Simulation summary

Q: What does r2SCAN give for the (212) facet of Nb₂Li₆O₇ in P1̄ (top layer Li, then LiNbO, from the bulk band edges)?
A: The VBM depth below vacuum is 2.6 eV.

Task: estimate the HLE16 result for a two-dimensional crystal of AlPS₄ in C2/m (3 layers thick).
Answer: VBM depth below vacuum 7.8 eV

Task: estimate the PBEsol result for the (110) facet of SiSn in I2₁3 (slab thickness 10.1 Å, H-passivated).
Answer: VBM depth below vacuum 4.3 eV

Q: What does r2SCAN give for the (112̄0) facet of PtPbF₆ in R3̄m (top layer 2 F, then PbPtF₂, from the bulk band edges)?
A: The VBM depth below vacuum is 8.5 eV.

Task: estimate the HSE06 result for the (001) surface of Ca2ScWO6 in P21/c (ending in 2 O over ScW, from the bulk band edges).
Answer: VBM depth below vacuum 3.6 eV

Q: What does HSE06 give for the (010) facet of Sn₇GeO₁₆ in Immm (top layer 4 O, then Sn₇GeO₈, from the bulk band edges)?
A: The VBM depth below vacuum is 9.0 eV.

Task: estimate the r2SCAN result for the (100) surface of Zn3BeS4 in P-43m (ending in half a plane of Zn over 2 S, from the bulk band edges).
Answer: VBM depth below vacuum 5.8 eV

Q: What does HSE06 give for the (101̄1) facet of Nb₂O₃ in R3̄ (top layer O, then O and 2 Nb, from the bulk band edges)?
A: The VBM depth below vacuum is 4.0 eV.